First-principles data

Li2 Si1 Zn1 (F-43m, no. 216); GGA-PBEsol; conventional cell volume (Z = 4) 212.5 Å³